{"compound": "SrCuSi3", "space_group": "I4mm", "method": "HSE06", "density of states within about 0.4 eV of the Fermi level [states/eV per atom]": 0.183}
{"compound": "La₃Zr₃Pd₈", "space_group": "R3, no. 146", "system": "lattice parameters set to La₃Y₃Pd₈ values", "method": "TASK", "density of states within about 0.4 eV of the Fermi level [states/eV per atom]": 0.591}
{"compound": "WTiMo₂Te₈", "space_group": "Pmm2, no. 25", "method": "HSE03+SOC", "remark": "doubtful: the cell's symmetry or starting geometry may have kept it from a lower structure", "density of states within about 0.4 eV of the Fermi level [states/eV per atom]": 0.351}
{"compound": "Ta₁₁CdSe₂₄", "space_group": "P31m, no. 157", "method": "HSE06+D3(BJ)", "density of states within about 0.4 eV of the Fermi level [states/eV per atom]": 0.469}